Simulation summary

Al22Ga2Hf9Sc3 (P1, No. 1), closely spaced impurity pair; DFT-r2SCAN; d_min(Ga–Ga): 2.650 angstrom